First-principles data

[r2SCAN+rVV10] SnTiS3Se [P3m1, #156]: unit cell volume (6 atoms) = 132.1 Å³
[DFT-r2SCAN] ScTa2Mo2Co10Zn5 [I4/mmm]: unit cell volume (40 atoms) = 513.2 Å³
[DFT-r2SCAN] HgZn(SeCN)4 [I-4]: unit cell volume = 623.0 Å³, number of atoms in the cell = 28, volume per atom = 22.25 Å³
[DFT-HSE06] Be2IrTa [F-43m, #216]: unit cell volume = 203.2 Å³, number of formula units Z = 4, volume per atom = 12.70 Å³
[DFT-PBE] cubic SrZrO3 [Pm-3m]: unit cell volume = 72.75 Å³, number of atoms in the cell = 5
[DFT-r2SCAN] Ga3Nb2Ti3 [P63/mcm, #193]: unit cell volume (Z = 2) = 270.6 Å³
[DFT-PBEsol] BeTe [F-43m]: unit cell volume (8 atoms) = 176.2 Å³, volume per atom = 22.02 Å³
[DFT-r2SCAN] Al4Ge3 [Imm2, #44]: unit cell volume (Z = 2) = 302.3 Å³, volume per atom = 21.59 Å³